Simulation summary

When GaAs is calculated with GFN1-xTB (tight binding), the cell volume (8 atoms) is 192.7 Å³.

When CoCrF6 [R-3] is calculated with r2SCAN meta-GGA, the volume of the unit cell (hexagonal axes, 24 atoms) is 275.1 Å³.

We ran r2SCAN+rVV10 on HgF2 [P3m1, #156] and found that its unit cell volume is 124.4 Å³ and its number of atoms in the cell is 9.

We ran r2SCAN meta-GGA on Ba2C2Br [C2/c, #15] and found that its unit cell volume (Z = 4) is 561.2 Å³ and its volume per atom is 28.06 Å³.

We ran r2SCAN+rVV10 on Sn3Ge2Sb2Te8 [P-3m1, #164] and found that its conventional cell volume (Z = 1) is 458.4 Å³.

We ran SevenNet-0 (machine-learned potential) on NaNCO [R3m, #160] and found that its unit cell volume (hexagonal axes, Z = 3) is 176.8 Å³ and its volume per atom is 14.73 Å³.

We ran PET-OMat-S (machine-learned potential) on Cu2SiSe3 [Imm2, #44] and found that its volume of the conventional unit cell is 256.1 Å³ and its number of atoms in the cell is 12.

When Ba2P [Fm-3m, #225] is calculated with r2SCAN meta-GGA, the cell volume V is 454.4 Å³, the number of formula units Z is 4 and the volume per atom is 37.87 Å³.

We ran r2SCAN meta-GGA on Sr2MnOS3 [P1] and found that its unit cell volume is 1766 Å³ and its number of formula units Z is 11.

We ran DFT-LDA on Al5P3Sb2 [R3m, #160] and found that its unit cell volume (hexagonal axes) is 694.1 Å³ and its number of formula units Z is 3.

We ran HSE12s on MnGaAl2 [I4/mmm, #139] (remark: doubtful) and found that its cell volume V is 133.1 Å³ and its number of atoms in the cell is 8.

When PtCuPTe2 [Cmc21, #36] is calculated with PET-OMAD-S (machine-learned potential), the cell volume is 427.2 Å³ and the number of atoms in the cell is 20.